First-principles data

At the r²SCAN with HSE06 band edges level, a magnesium vacancy defect (v(Mg)) in ZnMg2N2 in I4/mmm shows a no. of unpaired electrons for defect charge +4 of 0.00, a no. of unpaired electrons for defect charge +3 of 1, a no. of unpaired electrons for defect charge +2 of 0.00, a no. of unpaired electrons for defect charge +1 of 1, a no. of unpaired electrons for defect charge 0 of 0.00 and a no. of unpaired electrons for defect charge -2 of 0.00.
At the r²SCAN with HSE06 band edges level, a lutetium vacancy defect (v(Lu)) in Lu2O4 in C2/m (remark: further charges may be stable) shows a no. of unpaired electrons for defect charge -2 of 1 and a no. of unpaired electrons for defect charge -3 of 0.00.
According to r²SCAN+rVV10 with HSE06 band edges, an aluminum-for-magnesium substitution (Al(Mg)) in CdMg2Te3 in Cc (site 4a: 0 0.08 0) has a no. of unpaired electrons for defect charge +1 of 0.00, a no. of unpaired electrons for defect charge 0 of 1 and a no. of unpaired electrons for defect charge -1 of 0.00.
At the r²SCAN with HSE06 band edges level, a cerium vacancy defect (v(Ce)) in Hf3CeO8 in P-1 shows a no. of unpaired electrons for defect charge +3 of 1, a no. of unpaired electrons for defect charge +2 of 0.00, a no. of unpaired electrons for defect charge +1 of 1, a no. of unpaired electrons for defect charge 0 of 0.00 and a no. of unpaired electrons for defect charge -1 of 1.
According to r²SCAN with HSE06 band edges, La on Ba's site in BaY2Si2O7F2 in P-1 has a no. of unpaired electrons for defect charge +1 of 0.00, a no. of unpaired electrons for defect charge 0 of 1, a no. of unpaired electrons for defect charge -1 of 0.00, a no. of unpaired electrons for defect charge -2 of 1 and a no. of unpaired electrons for defect charge -3 of 0.00.
According to r²SCAN with HSE06 band edges, a vanadium-for-tin substitution in SnCuEr3S7 in P63 has a no. of unpaired electrons for defect charge +1 of 0.00, a no. of unpaired electrons for defect charge 0 of 1, a no. of unpaired electrons for defect charge -1 of 2 and a no. of unpaired electrons for defect charge -3 of 2.
At the r²SCAN with HSE06 band edges level, La on Sr's site in SrSnTeO6 in P312 (remark: further charges may be stable) shows a no. of unpaired electrons for defect charge +1 of 0.00 and a no. of unpaired electrons for defect charge 0 of 1.
According to r²SCAN with HSE06 band edges, a carbon-for-nitrogen substitution (C(N)) in orthorhombic ZnGeN2 in Pna21 (site 4a: 0.1 0.14 0.39) has a no. of unpaired electrons for defect charge +3 of 0.00, a no. of unpaired electrons for defect charge +1 of 0.00, a no. of unpaired electrons for defect charge 0 of 1 and a no. of unpaired electrons for defect charge -1 of 0.00.
At the r²SCAN with HSE06 band edges level, F on S's site in Sr(SCN)2 in C2/c shows a no. of unpaired electrons for defect charge +1 of 0.00, a no. of unpaired electrons for defect charge 0 of 1 and a no. of unpaired electrons for defect charge -1 of 0.00.
According to r²SCAN with HSE06 band edges, an oxygen vacancy defect (v(O)) in CaGeSiO5 in C2/c (Wyckoff position 8f (0.19, 0.43, 0.91)) has a no. of unpaired electrons for defect charge +2 of 0.00, a no. of unpaired electrons for defect charge 0 of 0.00, a no. of unpaired electrons for defect charge -1 of 1 and a no. of unpaired electrons for defect charge -2 of 0.00.
At the r²SCAN+rVV10 with HSE06 band edges level, an oxygen-for-tellurium substitution (O(Te)) in SbSiTe3 in R-3 shows a no. of unpaired electrons for defect charge 0 of 0.00 and a no. of unpaired electrons for defect charge -1 of 1.
According to r²SCAN with HSE06 band edges, a gallium vacancy defect (v(Ga)) in Ga5Sc3O12 in Ia-3d (on the 24d position, fractional coordinates 0.38, 0, 0.25) has a no. of unpaired electrons for defect charge +3 of 2, a no. of unpaired electrons for defect charge +2 of 1, a no. of unpaired electrons for defect charge +1 of 0.00 and a no. of unpaired electrons for defect charge -3 of 0.00.